DFT results

| Crystal | Symmetry | Functional | Vibrational entropy (50 K) [J/(mol K)] | Vibrational entropy (100 K) [J/(mol K)] | Vibrational entropy (200 K) [J/(mol K)] | Vibrational entropy (298 K) [J/(mol K)] | Vibrational entropy (600 K) [J/(mol K)] | Vibrational entropy (1000 K) [J/(mol K)] |
|---|---|---|---|---|---|---|---|---|
| Ba3LaInS6 | R-3c | r²SCAN+rVV10 | 48 | 144 | 295 | 395 | 581 | 720 |
| RbAsO2 | Pbcm | r2SCAN | 18.4 | 46.8 | 90.0 | 120.8 | 183.2 | 232.4 |